DFT-PBEsol gives TiRh3 in Pm-3m (with the lattice vectors of HfRh3) a mean distance to the nearest neighbour of 2.750 Å and a mean distance from the Ti site to its 12 nearest neighbours of 2.750 Å.
DFT-PBEsol gives InAlN2 in R-3m (+1.12% shear strain between [1-100] and [0001]) a mean distance to the nearest neighbour of 2.129 Å, a shortest distance from N to its first shell of neighbours of 2.083 Å and a longest distance from N to its first shell of neighbours of 2.291 Å.
DFT-PBEsol gives CuAu-ordered In0.5Ga0.5Sb (with the lattice vectors of InAlSb2) a mean distance to the nearest neighbour of 2.715 Å and a mean distance from the Ga site to its 4 nearest neighbours of 2.684 Å.
DFT-r2SCAN predicts that ScC2 in P6/mmm (with the lattice vectors of ScB2) has a mean distance to the nearest neighbour of 2.056 Å and a mean distance from the C site to its 3 nearest neighbours of 1.817 Å.
DFT-r2SCAN predicts that the (11-20) Ga2S3 surface in R-3 (t_film = 6.2 Å) (remark: doubtful: the cells may differ in a second way, such as a distortion that only some of them made, so their differences needn't come from the stated change) has a mean distance to the nearest neighbour of 2.237 Å, a distance between the film's outermost nuclei of 6.454 Å and a shortest distance between two atoms of 2.171 Å.
DFT-PBEsol predicts that the (111) surface of fluorite-type CoSi2 in Fm-3m (15.3 Å film) has a mean distance to the nearest neighbour of 2.288 Å, a distance between the film's outermost nuclei of 13.63 Å and a shortest distance between two atoms of 2.268 Å.
DFT-PBEsol predicts that rock salt CaO (under biaxial strain of +3.6% in the (001) plane, other dimensions fixed) has a mean distance to the nearest neighbour of 2.388 Å, a shortest distance from O to its first shell of neighbours of 2.388 Å and a longest distance from O to its first shell of neighbours of 2.474 Å.
DFT-PBE gives the (11-20) surface of CdHgSe2 in P3m1 (8.8 Å film) a mean distance to the nearest neighbour of 2.637 Å, a distance between the film's outermost nuclei of 7.025 Å and a shortest distance between two atoms of 2.608 Å.
DFT-PBEsol gives ordered Ge0.5Si0.5C in R3m (under biaxial strain of +3% in the (0001) plane, other dimensions fixed) a mean distance to the nearest neighbour of 1.791 Å, a shortest distance from Si to its first shell of neighbours of 1.978 Å and a longest distance from Si to its first shell of neighbours of 1.978 Å.
DFT-PBEsol predicts that Sb2GaP2As in Imm2 (with the lattice vectors of In2GaP2As) has a mean distance to the nearest neighbour of 2.456 Å and a mean distance from the Sb site to its 4 nearest neighbours of 2.661 Å.
DFT-PBEsol gives the (11-20) ordered Ga0.4Al0.6As0.8Sb0.2 surface in R3m (t_film = 6.1 Å) a mean distance to the nearest neighbour of 2.470 Å, a distance between the film's outermost nuclei of 4.980 Å and a shortest distance between two atoms of 2.429 Å.
DFT-PBEsol gives CaSe in Fm-3m (on the lattice of CaS) a mean distance to the nearest neighbour of 2.816 Å and a mean distance from the Se site to its 6 nearest neighbours of 2.816 Å.
DFT-PBEsol gives YPS4 in I-4 (on the lattice of InPS4) a mean distance to the nearest neighbour of 2.145 Å and a mean distance from the Y site to its 4 nearest neighbours of 2.640 Å.
DFT-r2SCAN gives CsGeBr3 in Pm-3m (on the lattice of CsSnBr3) a mean distance to the nearest neighbour of 3.151 Å and a mean distance from the Ge site to its 6 nearest neighbours of 2.910 Å.
DFT-PBEsol predicts that the (010) WP2 surface in Cmc21 (t_film = 5.6 Å) has a mean distance to the nearest neighbour of 2.299 Å, a distance between the film's outermost nuclei of 4.581 Å and a shortest distance between two atoms of 2.219 Å.
DFT-PBEsol predicts that CaSn in Cmcm (on the lattice of BaSn) has a mean distance to the nearest neighbour of 3.306 Å and a mean distance from the Ca site to its 15 nearest neighbours of 4.069 Å.